At the DFT (r2SCAN) level, SnAuCuLi (P-3m1) shows a magnetic moment of 0.00 μB/formula unit. At the DFT (r2SCAN) level, Nb3AlO6 (P6322) shows a magnetic moment of 0.00 μB/formula unit. At the r2SCAN0 level, HgCaO2 (R-3m) shows a magnetic moment of 0.00 μB/formula unit. At the DFT (r2SCAN) level, Al9Fe4 (I4/mmm) shows a magnetic moment of 0.00 μB/formula unit. At the PBEsol+SOC level, PdCo2CrN (P4/mmm) (remark: another spin order may be lower) shows a magnetic moment of 4.24 μB/formula unit. According to r2SCAN+U+rVV10, CoFeBr6 (C2/m) has a magnetic moment of 0.00 μB/formula unit. At the r2SCAN+rVV10 level, LiNaI2 (Pmc21) shows a magnetic moment of 0.00 μB/formula unit. At the r2SCAN+U level, CrLi2NaO4 (I-42m) (remark: the magnetic order is undecided) shows a magnetic moment of 0.00 μB/formula unit. According to hybrid DFT (HSE06), CrP2Se6 (R3) has a magnetic moment of 2.00 μB/formula unit. According to DFT (r2SCAN), Mo2U2C3 (C2/m) has a magnetic moment of 0.00 μB/formula unit. According to DFT (r2SCAN), Sr2ZrNbO6 (Fm-3m) has a magnetic moment of 0.00 μB/formula unit. At the DFT (r2SCAN) level, Al8Mn4Y (I4/mmm) shows a magnetic moment of 0.00 μB/formula unit.